BaPdTeO6 (P312), Pd-on-Te antisite defect (Pd(Te)) | r2SCAN with HSE06 band edges | relaxation energy (hole capture at charge -1): 0.40 eV | mean phonon energy (hole capture at charge -1): 49 meV | lower bound on the Huang Rhys factor (hole capture at charge -1): 8.1
copper tin tungsten selenide Cu6SnWSe8 (F-43m), W vacancy (V(W)) | r2SCAN with HSE06 band edges | relaxation energy (hole capture at charge -1): 0.08 eV | emission width at 300 K (hole capture at charge -1): 0.15 eV
Ag2MgGeS4 (I-4), Ag-on-Mg antisite defect (Ag(Mg)) | r2SCAN with HSE06 band edges (remark: further charges may be stable) | relaxation energy (electron capture at charge 0): 0.14 eV | emission width at 300 K (electron capture at charge 0): 0.20 eV